monoclinic Cr₂GeTe₃ in P2₁/m | r²SCAN+rVV10 (remark: the magnetic order is undecided) | magnetic moment per formula unit 6.38 μB
hexagonal V₃SiC₂ in P6₃/mmc | r2SCAN | magnetic moment per formula unit 0.00 μB
rhombohedral gadolinium americium zirconium oxide Gd₃AmZr₄O₁₄ in R3̄m | r2SCAN | magnetic moment per formula unit 15.00 μB
Sn4Sb3 in C2/m | r²SCAN+rVV10 | magnetic moment per formula unit 0.00 μB
orthorhombic RhPS in Pmn2₁ | r2SCAN | magnetic moment per formula unit 0.00 μB
SrGa4Se7 in Pmn21 | r²SCAN+rVV10 | magnetic moment per formula unit 0.00 μB
hexagonal intermetallic Ti₃Mn₃Sn₂ in P6̄m2 | PBE (remark: another spin order may be lower) | magnetic moment per formula unit 3.62 μB
tetragonal yttrium scandium nitride YSc₄N₄ in I4/m | PBEsol | magnetic moment per formula unit 0.00 μB